First-principles data

formula & symmetry & theory & lowest optical phonon at the zone centre (negative if imaginary) [cm⁻¹] & mean electronic relative permittivity & long-wavelength refractive index (mean over directions) & birefringence (extraordinary less ordinary index) \\
\hline
Ba$_2$CaO$_3$S$_3$Zn$_3$ & R3 & PBEsol & 58.71 & 5.175 & 2.275 & -0.246 \\